Simulation summary

PBEsol+SOC run on Ba2IrO3 in Immm finished: unscreened plasma energy ħω_pl = 2.9 eV, ⟨v_F²⟩^(1/2) = 0.42 ×10⁶ m/s, N_↑(EF) + N_↓(EF) = 0.31 per eV per atom, λe-ph = 0.10, transport e-ph coupling strength (λtr) = 0.13, λtr-weighted median phonon energy = 21 meV
r2SCAN meta-GGA run on Tm4Rh7Ge6 in Im-3m finished: average atomic basin volume of thulium from Bader analysis = 13.8 Å³, average atomic basin volume of rhodium from Bader analysis = 18.1 Å³, average atomic basin volume of germanium from Bader analysis = 16.9 Å³
r2SCAN meta-GGA run on VPd2Au5 in Pbam finished: g(EF) = 0.33 per eV per atom
SevenNet-0 (machine-learned potential) run on TiNiGe in P-6m2 finished: Hill shear modulus = 73.76 GPa, Hill-averaged Young's modulus = 195.3 GPa, C11 = 299.0 GPa, C12 = 170.0 GPa, C13 = 127.2 GPa, C33 = 241.6 GPa
r2SCAN meta-GGA run on CuCdGaS3 in Cm finished: highest phonon frequency ω_max = 389 cm^-1, highest long-wavelength LO phonon frequency ωLO = 389 cm^-1, arithmetic mean of the phonon frequencies = 199 cm^-1, first-moment Debye temperature = 381 K, maximum phonon gap = 62 cm^-1, zero-point vibrational energy = 37.0 meV per atom
r2SCAN meta-GGA run on TiVN2 in Pmmn, (101) surface plane finished: γ_surf = 2.02 J/m^2
r2SCAN meta-GGA run on Hf2NbCo2 in Immm finished: per-atom electron population of the occupied Hf(5d) states = 3.0, Hf 5d-band center vs. EF (occupied states) = -2.21 eV, per-atom electron population of the occupied Nb(4d) states = 4.5, Nb 4d-band center vs. EF (occupied states) = -2.59 eV, per-atom electron population of the occupied Co(3d) states = 7.9, Co 3d-band center vs. EF (occupied states) = -2.21 eV
r²SCAN+rVV10 run on Na2IrBr6 in P-31m finished: net magnetic moment μ = 0.11 Bohr magnetons per atom
r²SCAN+rVV10 and r²SCAN run on CsSmCdTe3 in Cmcm finished: electron Fröhlich parameter αe = 1.81, electron polaron binding energy = 30 meV, polaron-renormalized electron effective mass = 0.80 mₑ, hole Fröhlich parameter αh = 1.68, polaron binding energy for holes = 28 meV, polaron effective mass mp* (holes) = 0.63 mₑ
HSE06 hybrid DFT run on Li2CePuCl8 in P2/m finished: calculated min. direct gap = 3.63 eV
r²SCAN+rVV10 run on CuInI3Br in P1 finished: Vzz(Cu) = -0.61 ×10²¹ V/m², (Vxx − Vyy)/Vzz at the Cu site = 0.27, Cu quadrupolar coupling magnitude = 3.22 MHz, frequency of the uppermost Cu NQR line = 1.63 MHz, Vzz(In) = 1.14 ×10²¹ V/m², (Vxx − Vyy)/Vzz at the In site = 0.43
HSE06 hybrid DFT run on TiAl2Si in I4/mmm finished: minimum optical phonon frequency ω_min at the Γ point (imaginary modes negative) = 206.7 cm^-1
r2SCAN meta-GGA run on Ca2FeRhSn4 in Amm2 finished: DOS(EF) (with SOC) = 0.36 per eV per atom
r2SCAN meta-GGA run on NaLuRhSb in P4222 finished: formation energy = -0.47 eV per atom
r2SCAN meta-GGA run on Rb2TlScF6 in R-3 finished: Vzz(Rb) = 2.59 ×10²¹ V/m², (Vxx − Vyy)/Vzz at the Rb site = 0.00, Rb quadrupolar coupling magnitude = 8.37 MHz, frequency of the uppermost Rb NQR line = 4.19 MHz, Vzz(Tl) = 5.38 ×10²¹ V/m², (Vxx − Vyy)/Vzz at the Tl site = 0.00
DFT-LDA run on rock-salt CsH in Fm-3m finished: compression modulus = 12 GPa; vs observed: bulk modulus = 8 GPa (NaCl structure)